First-principles data

formula & space group & method & result \\
\hline
BaZn$_{2}$As$_{2}$ & Fddd, no. 70 & r2SCAN+rVV10 & magnitude of the Zn quadrupole coupling constant 2.55 MHz; highest Zn NQR frequency 0.762 MHz; EFG V$_{zz}$ (As) -8.00 ×10²¹ V/m²; η$_{Q}$(As) 0.03; magnitude of the As quadrupole coupling constant 60.2 MHz; highest As NQR frequency 30.1 MHz \\
Ca4Au3Bi & I4/mmm & DFT (r2SCAN) & magnitude of the Bi quadrupole coupling constant 138 MHz; highest Bi NQR frequency 22.9 MHz \\
SrPtGeO$_{6}$ & P-31c, no. 163 & DFT (r2SCAN) & magnitude of the Ge quadrupole coupling constant 11.1 MHz; highest Ge NQR frequency 1.85 MHz; EFG V$_{zz}$ (O) 8.89 ×10²¹ V/m²; η$_{Q}$(O) 0.34; magnitude of the O quadrupole coupling constant 5.50 MHz; highest O NQR frequency 1.62 MHz \\
Ca$_{8}$ZnGa$_{2}$ & C2/m, no. 12 & DFT (r2SCAN) & magnitude of the Ga quadrupole coupling constant 17.8 MHz; highest Ga NQR frequency 9.68 MHz \\
CuSbAsTe & R-3m, no. 166 & r2SCAN+rVV10 & magnitude of the Sb quadrupole coupling constant 168 MHz; highest Sb NQR frequency 50.4 MHz; EFG V$_{zz}$ (As) -2.71 ×10²¹ V/m²; η$_{Q}$(As) 0.00; magnitude of the As quadrupole coupling constant 20.4 MHz; highest As NQR frequency 10.2 MHz \\
CsBaAcBr6 & P-31c & r2SCAN+rVV10 & magnitude of the Ba quadrupole coupling constant 17.7 MHz; highest Ba NQR frequency 8.85 MHz; EFG V$_{zz}$ (Ac) 3.82 ×10²¹ V/m²; η$_{Q}$(Ac) 0.00; EFG V$_{zz}$ (Br) -4.46 ×10²¹ V/m²; η$_{Q}$(Br) 0.84 \\
CsBiO$_{3}$ & R-3, no. 148 & DFT (r2SCAN) & magnitude of the Bi quadrupole coupling constant 27.1 MHz; highest Bi NQR frequency 4.52 MHz; EFG V$_{zz}$ (O) 10.0 ×10²¹ V/m²; η$_{Q}$(O) 0.97; magnitude of the O quadrupole coupling constant 6.20 MHz; highest O NQR frequency 1.65 MHz \\
VRu$_{3}$ & P6$_{3}$/mmc, no. 194 & DFT (r2SCAN) & magnitude of the Ru quadrupole coupling constant 13.7 MHz; highest Ru NQR frequency 3.81 MHz \\
MgZnAl$_{3}$ & P2$_{1}$/m, no. 11 & DFT (r2SCAN) & magnitude of the Zn quadrupole coupling constant 10.3 MHz; highest Zn NQR frequency 2.78 MHz \\
Ti3NbC2 & R-3m & DFT (r2SCAN) & magnitude of the Nb quadrupole coupling constant 1.67 MHz; highest Nb NQR frequency 0.279 MHz \\
CaTiWO$_{6}$ & P-31c, no. 163 & DFT (r2SCAN) & magnitude of the O quadrupole coupling constant 0.491 MHz; highest O NQR frequency 0.132 MHz \\
Ca$_{3}$Hf$_{2}$TiAs$_{6}$ & C2/m, no. 12 & DFT (r2SCAN) & magnitude of the Ti quadrupole coupling constant 7.52 MHz; highest Ti NQR frequency 1.61 MHz \\